DFT results

r²SCAN run on CuRu₇ (P-3m1, #164) finished: unit cell volume = 213.4 Å³, number of formula units Z = 2
LDA run on Br₆CdIrRb (P312, #149) finished: unit cell volume (9 atoms) = 287.2 Å³
GGA-PBEsol run on AlNbO₄ (F-43m, #216) finished: unit cell volume (24 atoms) = 568.8 Å³, volume per atom = 23.70 Å³
LDA run on BaAgSF (P4/nmm) finished: unit cell volume = 156.2 Å³, number of formula units Z = 2
GGA-PBE run on ordered Sr₀.₆Ca₀.₄N₂ (C2/m, #12) finished: unit cell volume = 433.8 Å³, number of atoms in the cell = 30
r²SCAN+U run on Ge₇O₃₂UV₈ (Fmm2, #42) finished: unit cell volume (192 atoms) = 1907 Å³, volume per atom = 9.930 Å³
PET-OMat-S (machine-learned potential) run on Al₂NiRh (P3m1, #156) finished: unit cell volume = 55.41 Å³, number of atoms in the cell = 4
PET-MAD-S 1.6 (machine-learned potential) run on Sc3HfZr2Ir6 (C2/m) finished: unit cell volume (24 atoms) = 414.2 Å³
LDA run on AuAg5 (P4/mmm) finished: unit cell volume = 97.32 Å³, number of formula units Z = 1
HSE run on K₂O₆TeW (P2₁/m, #11) finished: unit cell volume (20 atoms) = 368.8 Å³
r²SCAN run on FeHLaSn (P4/nmm, #129) finished: unit cell volume = 152.9 Å³, number of atoms in the cell = 8, volume per atom = 19.11 Å³
r²SCAN run on AlNiPdTi (F-43m, #216) finished: unit cell volume (Z = 4) = 221.0 Å³, volume per atom = 13.81 Å³